Simulation summary

Crystal  Space group  Method  Unit cell volume [Å³]  Number of formula units Z  Volume per atom [Å³]
orthorhombic Li₂GaInO₄ (lithium gallium indium oxide)  C222₁  SevenNet-l3i5 (machine-learned potential)  412.0  4  12.87